DFT results

Crystal	Symmetry	Theory	Result
K₂ZrGe₂O₇	C2/c, #15	r2SCAN	Cv (T = 50 K) 49 J/(mol K); Cv (T = 100 K) 116 J/(mol K); Cv (T = 200 K) 192 J/(mol K); Cv (T = 298 K) 232 J/(mol K); Cv (T = 600 K) 276 J/(mol K); Cv (T = 1000 K) 290 J/(mol K)
NaBeMnSe₃	Cmcm, #63	r2SCAN	convex hull distance ΔE_hull 33 meV per atom; cohesion energy 3.57 eV atom⁻¹; N(EF) 0.23 per eV per atom; Sommerfeld constant without mass enhancement 3.24 mJ/(mol K²); ρ 4.30 g/cc